Calculations on SmP5O14 (space group #14) with r²SCAN shifted to the HSE06 gap (remark: 4f levels left out) yield an E_onset (direct absorption, α = 1/μm) of 8.21 eV, a computed absorption onset energy minus bandgap of 0.67 eV, an E_onset (direct absorption, α = 10/μm) of 8.68 eV, a direct absorption coefficient at 589 nm of 0.00 per μm and a photovoltaic efficiency limit of a 0.5 μm film from direct optical transitions of 0.0 %.
With r2SCAN meta-GGA, we obtain for Ca2Tl2O5 (space group #36) a mass density of 7.43 g cm⁻³, an energy above the convex hull of competing phases of -3 meV atom⁻¹ and an E_coh of 4.39 eV atom⁻¹.
With r²SCAN+rVV10, we obtain for Zn2LiKBr6 (space group #15) a computed bandgap energy of 3.92 eV.
Calculations on Ti3In2N4 (space group #164) with DFT-LDA yield a heat of formation of -1.39 eV atom⁻¹.